{"formula": "GaIn2Te6Y", "sg": "No. 187", "xc": "DFT (PBEsol)", "unit cell volume [Å³]": 341.4, "number of formula units Z": 1}
{"formula": "C20H20F6O4PS12", "sg": "No. 2", "xc": "rVV10", "unit cell volume [Å³]": 739.7, "number of atoms in the cell": 63, "volume per atom [Å³]": 11.74}
{"formula": "HfLiZr2", "sg": "No. 25", "xc": "CHGNet 0.3.0 (machine-learned potential)", "unit cell volume [Å³]": 86.77, "number of atoms in the cell": 4}
{"formula": "Br2InRb", "sg": "No. 38", "xc": "r²SCAN+rVV10", "unit-cell volume (Z = 2) [Å³]": 277.7, "volume per atom [Å³]": 34.71}
{"formula": "Al3InN4", "sg": "P-43m", "xc": "DFT (PBEsol)", "cell volume [Å³]": 92.66, "number of atoms in the cell": 8}
{"formula": "skutterudite CeRu4Sb12", "xc": "r2SCAN meta-GGA", "unit cell volume (34 atoms) [Å³]": 811.6}
{"formula": "AgGaSTe", "sg": "No. 9", "xc": "r2SCAN meta-GGA", "conventional cell volume (16 atoms) [Å³]": 412.3}
{"formula": "Ge4Sc2Ti3", "sg": "No. 14", "xc": "r2SCAN meta-GGA", "unit cell volume [Å³]": 311.2, "number of atoms in the cell": 18}
{"formula": "MgO5Pb2", "sg": "No. 63", "xc": "r2SCAN meta-GGA", "unit-cell volume [Å³]": 465.6, "number of formula units Z": 4}
{"formula": "Cu2InF6", "sg": "Pnnm", "xc": "r²SCAN+U", "unit cell volume [Å³]": 244.8, "number of atoms in the cell": 18}
{"formula": "BrHg2N", "sg": "No. 194", "xc": "DFT (PBEsol)", "volume of the conventional unit cell [Å³]": 426.2, "number of atoms in the cell": 16, "volume per atom [Å³]": 26.63}
{"formula": "C13H8BBr9N6Pd", "sg": "P-1", "xc": "r²SCAN+rVV10", "conventional cell volume (Z = 2) [Å³]": 1227}